Computed values

Q: What does r2SCAN+rVV10 give for CdSn$_3$O$_4$ in #25?
A: The wavenumber of the lowest-lying optical phonon at the Brillouin zone centre (negative if imaginary) is 75.25 cm⁻¹.

Q: What does vdW-DF2 give for MnTiF6 in P-1?
A: The calculated E$_{gap}$ is 0.95 eV.

Task: estimate the DD-r2SCANH+SOC result for Hf$_2$NbV$_5$S$_{12}$ in #1 (ε$_{biax}$ = +2.4% in the (001) plane).
Answer: calculated E$_{gap}$ 1.16 eV

Task: estimate the r2SCAN meta-GGA result for Y2Ni3CuGe4 in P-4m2.
Answer: K$_0$ 129 GPa

Task: estimate the HSE06 hybrid DFT result for N on O's site in In4Sn3O12 in P1 (site 1a at 0.57 0.1 0.46) (remark: further charges may be stable).
Answer: trap level E$_t$ − E$_v$ (+3/−1) 1.74 eV and trap depth E$_c$ − E$_t$ (+3/−1) 1.01 eV

Q: What does r2SCAN+rVV10 give for BaCuInSe3 in Cmcm (at 300 K)?
A: The lattice thermal conductivity κ$_L$ of an individual 100 nm crystallite along the a axis is 1.5 W/mK, the lattice contribution to the thermal conductivity along b within one grain of size 100 nm is 0.65 W/mK and the κ$_L$ along c in a single 100 nm grain is 0.77 W/mK.

Task: estimate the PET-OMAD-S+D3(BJ) (machine-learned potential) result for inverse spinel magnesium gallium oxide in #74.
Answer: V/N 10.0 Å³ per atom

Q: What does PBEsol+U give for InMnVF$_6$ in #163?
A: The largest local spin magnetic moment μ$_{spin}$ is 4.664 Bohr magnetons.

Task: estimate the r2SCAN meta-GGA result for PuB2 in P6/mmm.
Answer: maximum spin moment within an atomic sphere 4.21 Bohr magnetons

Q: What does r2SCAN meta-GGA give for LiPdF$_5$ in #15?
A: The V/N is 12.0 Å³ per atom.

Task: estimate the r2SCAN meta-GGA result for TaCoNi$_2$ in #38.
Answer: E$_f$ -0.26 eV per atom

Task: estimate the r2SCAN meta-GGA result for Hf2RuPdSb2 in I-42d (at 300 K).
Answer: lattice thermal conductivity κ$_L$ of an individual 100 nm crystallite along the a axis 6.8 W/mK, lattice contribution to the thermal conductivity along b within one grain of size 100 nm 6.8 W/mK and κ$_L$ along c in a single 100 nm grain 6.5 W/mK

Q: What does DFT (PBEsol) give for Na2CdSiSeS3 in Cmc21?
A: The V/N is 21.1 Å³ per atom.

Q: What does r2SCAN meta-GGA give for Ba3InGa4 in C2/m?
A: The imaginary part of the dielectric constant due to interband transitions at 0.5 eV is 70, the imaginary part of the dielectric constant due to interband transitions at 0.75 eV is 39, the imaginary part of the dielectric constant due to interband transitions at 1 eV is 27, the imaginary part of the dielectric constant due to interband transitions at 1.25 eV is 21, the imaginary part of the dielectric constant due to interband transitions at 1.5 eV is 16 and the imaginary part of the dielectric constant due to interband transitions at 2 eV is 13.

Task: estimate the HSE06 hybrid DFT result for diffusion of interstitial Li in rutile tin(IV) oxide (charge state +1) (remark: this method missed its lab check).
Answer: ΔE$_m$ ([0 0 1] direction) 0.15 eV

Q: What does r2SCAN + SOC give for La$_4$FeO$_8$ in #65?
A: The anisotropy constant K is 0.81 MJ/m³ and the E$_{MAE}$ is 0.92 meV per magnetic atom.

Q: What does r2SCAN meta-GGA give for Rb$_4$NaHg$_3$F$_{12}$ in #229?
A: The electronic density of states at the Fermi level N(E$_F$) is 0.26 per eV per atom.

Q: What does r2SCAN meta-GGA give for the (001) face of Mg$_5$Pd$_6$Si in #65 (terminated by a half-occupied layer of Mg, with 3 Pd beneath)?
A: The work function is 3.10 eV.

Task: estimate the r2SCAN meta-GGA result for AgCrZrS$_4$ in #74.
Answer: net spin moment 0.00 μ_B/atom

Q: What does SevenNet-l3i5 (machine-learned potential) give for Cu2PSe4 in I-42m?
A: The V/N is 23.7 Å³ per atom.

Q: What does r2SCAN meta-GGA give for MnFe$_3$B$_4$ in #25?
A: The C$_{11}$ is 510 GPa, the C$_{12}$ is 159 GPa, the C$_{13}$ is 123 GPa, the C$_{22}$ is 390 GPa, the C$_{23}$ is 125 GPa and the C$_{33}$ is 470 GPa.

Task: estimate the r2SCAN meta-GGA result for the (101) face of Ca$_2$Ir$_3$PdGa$_4$ in #115 (PdGa-terminated, with IrGa beneath).
Answer: work function 4.61 eV

Task: estimate the r2SCAN+rVV10 result for CdTe(100) (F$\bar{4}$3m) covered by Au(100) (Fm$\bar{3}$m).
Answer: shortest nearest-neighbor distance across the interface 2.71 angstrom and interface dipole barrier -0.461 eV

Q: What does r2SCAN meta-GGA give for Ca$_2$Ag$_3$Sn$_4$ in #69?
A: The Re(ε) at 633 nm is -17 and the ε″(633 nm) is 21.